Simulation summary

PET-OMAD-S (machine-learned potential) gives rhombohedral Ba2AuSi (R3m, No. 160) a cell volume (hexagonal axes) of 456.8 Å³, a number of atoms in the cell of 12 and a volume per atom of 38.06 Å³.
PET-MAD-S 1.6 (machine-learned potential) predicts that trigonal Ag2PtF6 (P-3m1, No. 164) has a unit cell volume of 115.6 Å³ and a number of atoms in the cell of 9.
OFR2 predicts that NbS (P-6m2) has a unit-cell volume (2 atoms) of 30.83 Å³ and a volume per atom of 15.42 Å³.
PET-OMAD-S (machine-learned potential) gives tetragonal Cd4MgSeTe4 (I-4m2, No. 119) a unit-cell volume of 655.5 Å³ and a number of formula units Z of 2.